Computed values

r²SCAN gives HfZrSi2O8 [P-42m] a formation energy of -2.9 eV per atom.